{"compound": "rhombohedral Hf3MnCo8", "space_group": "R3m", "method": "r²SCAN", "E_form [eV atom⁻¹]": -0.27}
{"compound": "Y2PdGe6", "space_group": "Amm2", "method": "r²SCAN", "mean Bader atomic volume of yttrium [Å^3]": 15.8, "mean Bader atomic volume of palladium [Å^3]": 20.0, "mean Bader atomic volume of germanium [Å^3]": 21.4}